Simulation summary

Calculations on Ba<sub>2</sub>IrO<sub>6</sub> (No. 186) with DFT-r2SCAN yield a ħω_p of 0.63 eV, a square root of the mean-square Fermi velocity of 0.88 ×10⁵ m/s, a product of resistivity and mean free path of 118 ×10⁻¹⁶ Ω m², a plasma frequency along the direction where it is lowest of 0.50 eV, an ω<sub>p</sub>,max of 0.69 eV and a resistivity–mean free path product along the best axis of 103 ×10⁻¹⁶ Ω m².
With DFT-r2SCAN, we obtain for Pd4Pt4Al (I4/mmm) a N(E<sub>F</sub>) with SOC of 1.13 per eV per atom.
With HSE06+BSE, we obtain for La<sub>2</sub>MoO<sub>6</sub> (No. 121) (at a pressure of 6 GPa) (remark: doubtful) a binding energy E<sub>b</sub> of the lowest-energy direct exciton of 1.198 eV.
Calculations on La3Rh2Al9 (Immm) with DFT-r2SCAN yield a 11 component of the elastic stiffness tensor in Voigt notation of 182 GPa, a 12 component of the elastic stiffness tensor in Voigt notation of 61.4 GPa, a 13 component of the elastic stiffness tensor in Voigt notation of 57.1 GPa, a 22 component of the elastic stiffness tensor in Voigt notation of 118 GPa, a 23 component of the elastic stiffness tensor in Voigt notation of 55.4 GPa and a 33 component of the elastic stiffness tensor in Voigt notation of 152 GPa.
Calculations on ST12 Si with LC-ωPBE yield an absorption edge at α = 10 μm⁻¹ of 6.518 eV, an optical reflectivity at a wavelength of 589 nm of 25.50 %, a refractive index n (λ = 589 nm) of 3.040, an extinction coefficient at 589 nm of 0.000, a refractive index n (λ = 193 nm) of 5.022 and an extinction coefficient at 193 nm of 0.077. As measured, Si (Fd-3m) has a refractive index of 3.4179 (at 10000 nm, 300 K).
With DFT-r2SCAN, we obtain for Sr<sub>6</sub>AlSi<sub>2</sub> (No. 12) a cell volume per atom of 36 A^3/atom.
With DFT-r2SCAN, we obtain for V<sub>6</sub>Mo<sub>3</sub>Cr (No. 11) a closest V–Cr contact distance of 2.57 Å, a closest V–Mo contact distance of 2.58 Å and a NN V–V separation of 2.58 Å.
With DFT-r2SCAN, we obtain for Sc<sub>3</sub>MgCo<sub>2</sub> (No. 123) a 3d-projected local density of states at the Fermi level per eV per scandium atom of 0.37 and a 3d-projected local density of states at the Fermi level per eV per cobalt atom of 0.11.
Calculations on ScFe<sub>2</sub>Si<sub>2</sub> (No. 57) with DFT-r2SCAN yield a computed minimum direct energy gap of 0.35 eV.
Calculations on Nb<sub>8</sub>V (No. 139) (under uniaxial strain of -0.8% in the [001] direction) with DFT-PBEsol yield a cell volume per atom of 17 A^3/atom.
Calculations on the (110) facet of Sc<sub>4</sub>Pd<sub>3</sub>Cu (No. 123) (Sc<sub>4</sub>Pd<sub>3</sub>Cu termination above Sc<sub>4</sub>Pd<sub>3</sub>Cu) with DFT-r2SCAN yield an isotropic surface stress f (tensile positive) of 1.4 N/m.
Calculations on TiPdNi<sub>2</sub>Ge<sub>2</sub> (No. 99) with DFT-r2SCAN yield a softest optical mode frequency at q = 0 (negative if unstable) of 82.14 cm-1.
Calculations on holes in K<sub>2</sub>ZnSb(SH)S<sub>3</sub> (No. 2) with r2SCAN with spin–orbit coupling yield a maximum power factor per unit relaxation time (PF/τ) at 300 K of 11 ×10¹⁰ W/(m K² s), a maximum power factor per unit relaxation time (PF/τ) at 600 K of 14 ×10¹⁰ W/(m K² s) and a maximum power factor per unit relaxation time (PF/τ) at 900 K of 17 ×10¹⁰ W/(m K² s).
With r2SCAN+rVV10, we obtain for 2H-VS<sub>2</sub> a total magnetic moment per atom of 0.3 Bohr magnetons per atom.
Calculations on BaTa2O6 (P-31m) with DFT-r2SCAN yield a r2SCAN Boltzmann-transport lattice thermal conductivity κ<sub>l</sub> along the best-conducting direction at 300 K of 3.78 W m-1 K-1.
With DFT-r2SCAN, we obtain for Pd<sub>3</sub>Ge (No. 221) a DOS near E<sub>F</sub> (about ±0.2 eV) of 0.292 states/eV per atom and a ⟨v<sub>F</sub>⟩ of 2.289 10⁵ m/s.
Calculations on the (101) facet of MnFe<sub>4</sub>SiB<sub>2</sub> (No. 140) (Fe termination above Si) with DFT-r2SCAN yield an E<sub>vac</sub> − E<sub>F</sub> of 4.2 eV.
With DFT-r2SCAN, we obtain for a Ga interstitial next to B incorporated on the Ga sublattice (Ga<sub>i</sub>–B<sub>Ga</sub>) in wurtzite GaN a complex binding energy (positive = bound) for (B<sub>Ga</sub>–Ga<sub>i</sub>)<sup>1+</sup> from B<sub>Ga</sub><sup>0</sup> + Ga<sub>i</sub><sup>1+</sup> of 3.51 eV.
With PET-OMat-S (machine-learned potential), we obtain for ZrGe3Si2N8 (R-3m) a second-order elastic constant C<sub>44</sub> of 138.2 GPa, a ν (Hill average) of 0.217, a speed of sound (longitudinal, polycrystalline) of 8.719 km s⁻¹, a transverse sound velocity v<sub>t</sub> of the polycrystalline aggregate of 5.243 km s⁻¹ and a Debye temperature from elastic wave velocities of 793.4 K.
Calculations on K<sub>2</sub>USb<sub>2</sub>Se<sub>6</sub> (No. 12) with r2SCAN+rVV10 yield an electron DOS mass m<sub>de</sub> of 13 mₑ, an effective density of states at the conduction band edge at 300 K of 1.2e+21 cm⁻³, an energy of the next same-spin conduction band above the lowest conduction band of 0.28 eV, a hole mass of 2.2 mₑ, a hole density-of-states effective mass of 4.7 mₑ and an effective density of states for holes at T = 300 K of 2.6e+20 cm⁻³.
With r2SCAN with spin–orbit coupling, we obtain for C<sub>18</sub>H<sub>20</sub>Cd<sub>2</sub>N<sub>10</sub>O<sub>12</sub> (No. 2) a valence-band spin splitting Δ<sub>v</sub> of 0.00 meV, a valence-band spin-splitting coefficient α of 0.00 eV Å, a magnitude of the conduction-band spin splitting of 0.00 meV and a spin-splitting strength α in the conduction band of 0.00 eV Å.
With DFT-r2SCAN, we obtain for YCuAl (No. 189) a heat of formation of -0.5 eV/atom.
With r2SCAN+rVV10, we obtain for Sr<sub>2</sub>CeInS<sub>5</sub> (No. 36) an a-axis electron effective mass of 0.26 mₑ, an electron m* (∥ c) of 0.43 mₑ and a b-axis electron effective mass of 1.2 mₑ.
With r2SCAN+U, we obtain for Ba<sub>3</sub>MnTa<sub>2</sub>O<sub>9</sub> (No. 164) (remark: without LO-TO splitting) a highest phonon wavenumber at q = 0 (without LO–TO splitting) of 814 cm-1.